Simulation summary

formula	symmetry	system	method	remark	result	expt.
NbWS$_4$	P2/m	-	PBEsol+DMFT	-	Sommerfeld coefficient γ 9.318 mJ/(mol K²)	-
EuYb$_2$SbBr$_3$	P4/mmm	-	r²SCAN+rVV10	-	E above hull 57 meV per atom; crystal binding energy relative to isolated atoms 3.86 eV per atom; density of states at the Fermi level 0.09 per eV per atom; bare Sommerfeld coefficient 1.54 mJ/(mol K²); calculated density 6.34 g/cm^3; SOC-corrected formation energy -1.818 eV per atom	-
Al$_2$SnO$_4$	Ama2	-	r2SCAN	-	isochoric heat capacity C$_V$ at T = 50 K 21.7 J/(mol K); isochoric heat capacity C$_V$ at T = 100 K 50.4 J/(mol K); isochoric heat capacity C$_V$ at T = 200 K 94.5 J/(mol K); isochoric heat capacity C$_V$ at T = 298 K 122.5 J/(mol K); isochoric heat capacity C$_V$ at T = 600 K 156.8 J/(mol K); isochoric heat capacity C$_V$ at T = 1000 K 167.3 J/(mol K)	-
ordered CoGa$_{0.5}$Al$_{0.5}$	Fm-3m	-	PBEsol+DMFT	-	Sommerfeld coefficient γ 2.686 mJ/(mol K²)	-
LiPr$_2$(CN$_2$)$_2$F$_3$	C2/c	-	r2SCAN	-	phonon entropy S$_{ph}$(50 K) 14 J/(mol K); phonon entropy S$_{ph}$(100 K) 59 J/(mol K); phonon entropy S$_{ph}$(200 K) 160 J/(mol K); phonon entropy S$_{ph}$(298 K) 241 J/(mol K); phonon entropy S$_{ph}$(600 K) 412 J/(mol K); phonon entropy S$_{ph}$(1000 K) 551 J/(mol K)	-
LaPt2SnSi	P4/nmm	-	r2SCAN	-	E above hull 0.0 meV per atom; crystal binding energy relative to isolated atoms 5.74 eV per atom; density of states at the Fermi level 0.54 per eV per atom; bare Sommerfeld coefficient 6.35 mJ/(mol K²); calculated density 11.05 g/cm^3; SOC-corrected formation energy -1.075 eV per atom	-
SrB6	Pm-3m	-	r2SCAN	-	E above hull 0.0 meV per atom; crystal binding energy relative to isolated atoms 6.09 eV per atom; density of states at the Fermi level 0.009 per eV per atom; bare Sommerfeld coefficient 0.14 mJ/(mol K²); calculated density 3.44 g/cm^3	density = 3.43 g/cm³ (cubic)
Sc$_2$TiNbN$_4$	P2/m	-	r2SCAN	-	E above hull 72 meV per atom; crystal binding energy relative to isolated atoms 6.69 eV per atom; density of states at the Fermi level 0.36 per eV per atom; bare Sommerfeld coefficient 6.80 mJ/(mol K²); calculated density 5.61 g/cm^3	-
Y6Mg23Pt	Fm-3m	-	r2SCAN	-	E above hull 0.0 meV per atom; crystal binding energy relative to isolated atoms 2.50 eV per atom; density of states at the Fermi level 0.78 per eV per atom; bare Sommerfeld coefficient 55.2 mJ/(mol K²); calculated density 2.91 g/cm^3; SOC-corrected formation energy -0.171 eV per atom	-
Mo2Ag2CoAl3	P4mm	-	PBEsol+DMFT	-	Sommerfeld coefficient γ 23.888 mJ/(mol K²)	-
KMnIrAs$_2$	I-4m2	-	r2SCAN	-	E above hull 88 meV per atom; crystal binding energy relative to isolated atoms 3.91 eV per atom; density of states at the Fermi level 0.30 per eV per atom; bare Sommerfeld coefficient 3.50 mJ/(mol K²); calculated density 6.76 g/cm^3; SOC-corrected formation energy -0.518 eV per atom	-
Sc$_6$Mg$_5$In	Cmmm	-	r2SCAN	-	E above hull 3 meV per atom; crystal binding energy relative to isolated atoms 3.07 eV per atom; density of states at the Fermi level 0.90 per eV per atom; bare Sommerfeld coefficient 25.3 mJ/(mol K²); calculated density 3.05 g/cm^3	-
Ni$_6$Cu$_5$Ge	Immm	-	r2SCAN	-	E above hull 55 meV per atom; crystal binding energy relative to isolated atoms 4.30 eV per atom; density of states at the Fermi level 0.57 per eV per atom; bare Sommerfeld coefficient 16.2 mJ/(mol K²); calculated density 9.31 g/cm^3	-
Fe₄CeSb₁₂ skutterudite	-	-	r2SCAN	-	E above hull 47 meV per atom; crystal binding energy relative to isolated atoms 3.25 eV per atom; density of states at the Fermi level 0.22 per eV per atom; bare Sommerfeld coefficient 8.8 mJ/(mol K²); calculated density 7.95 g/cm^3; SOC-corrected formation energy -0.119 eV per atom	Sommerfeld coefficient = 63.8 mJ/(mol K²) (filled skutterudite)
NaMo3S3	P63/m	-	r2SCAN	-	E above hull 10 meV per atom; crystal binding energy relative to isolated atoms 4.69 eV per atom; density of states at the Fermi level 0.008 per eV per atom; bare Sommerfeld coefficient 0.133 mJ/(mol K²); calculated density 4.96 g/cm^3	-
TaPd$_8$Al$_2$	C2/m	-	r2SCAN	-	E above hull 57 meV per atom; crystal binding energy relative to isolated atoms 4.96 eV per atom; density of states at the Fermi level 0.46 per eV per atom; bare Sommerfeld coefficient 12.1 mJ/(mol K²); calculated density 11.06 g/cm^3; SOC-corrected formation energy -0.596 eV per atom	-
ZrNb$_2$Mn	P4/mmm	-	PBEsol+DMFT	-	Sommerfeld coefficient γ 11.780 mJ/(mol K²)	-
MgZr$_5$In$_3$	P6$_3$/mcm	-	r2SCAN	-	E above hull 8 meV per atom; crystal binding energy relative to isolated atoms 4.48 eV per atom; density of states at the Fermi level 0.74 per eV per atom; bare Sommerfeld coefficient 15.75 mJ/(mol K²); calculated density 6.86 g/cm^3	-
ITZO glass (In:Zn:Sn = 39:36:25)	-	-	r²SCAN+rVV10	a learned potential made the glass	lattice vibrational entropy at 300 K 2.68 k_B per atom; zero point energy E$_{ZP}$ 61.3 meV per atom	-
CuAsO4	I41md	-	PBEsol+DMFT	-	Sommerfeld coefficient γ 4.740 mJ/(mol K²)	-
amorphous Si54B27Zn14Ca5 oxide	-	-	r²SCAN+rVV10	a learned potential made the glass	lattice vibrational entropy at 300 K 1.88 k_B per atom; zero point energy E$_{ZP}$ 104 meV per atom	-
TaFe$_4$Au	F-43m	-	PBEsol+DMFT	-	Sommerfeld coefficient γ 110.52 mJ/(mol K²)	-
LaNiIn2Si	Imm2	on the lattice of LaPdIn2Si	PBEsol+DMFT	-	Sommerfeld coefficient γ 3.590 mJ/(mol K²)	-
Sc4PtIn3	P4/mmm	-	r2SCAN	-	E above hull 42 meV per atom; crystal binding energy relative to isolated atoms 4.36 eV per atom; density of states at the Fermi level 0.65 per eV per atom; bare Sommerfeld coefficient 12.24 mJ/(mol K²); calculated density 7.00 g/cm^3; SOC-corrected formation energy -0.730 eV per atom	-
Zr5Ga3S	P63/mcm	-	r2SCAN	-	E above hull 0.0 meV per atom; crystal binding energy relative to isolated atoms 5.37 eV per atom; density of states at the Fermi level 0.59 per eV per atom; bare Sommerfeld coefficient 12.51 mJ/(mol K²); calculated density 6.68 g/cm^3	-
FeAs$_2$	Pnnm	under 4 GPa pressure	r2SCAN	-	minimum optical phonon frequency ω$_{min}$ at the Γ point (imaginary modes negative) 137.4 cm⁻¹; linear CTE α$_{avg}$ (300 K) 6.766 ×10⁻⁶ K⁻¹; Grüneisen γ(300 K) 1.353; isobaric heat capacity at 300 K 67.29 J/(mol K); entropy at 298.15 K 73.17 J/(mol K)	FeAs2 (Pnnm) at ambient pressure: heat capacity = 17.8 cal/(mol K) (283 to 373 K); FeAs2 (loellingite, Pnnm) at ambient pressure: standard entropy = 80.06 J/(mol K) (298 K)
NdCoGa	Pnma	-	r2SCAN	-	E above hull 75 meV per atom; density of states at the Fermi level 0.53 per eV per atom; bare Sommerfeld coefficient 3.75 mJ/(mol K²); calculated density 7.77 g/cm^3; non-4f contribution to the total magnetic moment 0.00 μB per formula unit	-
stannite Cu$_2$ZnSiTe$_4$	-	-	r²SCAN+rVV10, quasi-harmonic to first order, at constant pressure, with the electrons' part, if any	-	constant-pressure heat capacity C$_p$ at 300 K computed with the r2SCAN functional 191.2 J/(mol K)	-
CV$_2$	P-3m1	-	PBEsol+DMFT	-	Sommerfeld coefficient γ 3.120 mJ/(mol K²)	VC0.5 (alloy, orthorhombic, Pbcn): Sommerfeld coefficient = 2.27 mJ/(mol K²)
Sc$_4$CP$_2$	Pbam	-	r2SCAN	-	E above hull 13 meV per atom; crystal binding energy relative to isolated atoms 5.58 eV per atom; density of states at the Fermi level 0.58 per eV per atom; bare Sommerfeld coefficient 9.52 mJ/(mol K²); calculated density 3.36 g/cm^3	-
Sr$_2$AgSn$_5$	I4mm	-	r2SCAN	-	E above hull 105 meV per atom; crystal binding energy relative to isolated atoms 3.20 eV per atom; density of states at the Fermi level 0.49 per eV per atom; bare Sommerfeld coefficient 9.28 mJ/(mol K²); calculated density 6.11 g/cm^3; SOC-corrected formation energy -0.355 eV per atom	-
jeppeite (K$_2$Ti$_6$O$_{13}$)	-	-	r2SCAN	-	isochoric heat capacity C$_V$ at T = 50 K 48 J/(mol K); isochoric heat capacity C$_V$ at T = 100 K 153 J/(mol K); isochoric heat capacity C$_V$ at T = 200 K 311 J/(mol K); isochoric heat capacity C$_V$ at T = 298 K 395 J/(mol K); isochoric heat capacity C$_V$ at T = 600 K 483 J/(mol K); isochoric heat capacity C$_V$ at T = 1000 K 508 J/(mol K)	heat capacity = 416 J/(mol K) (300 K)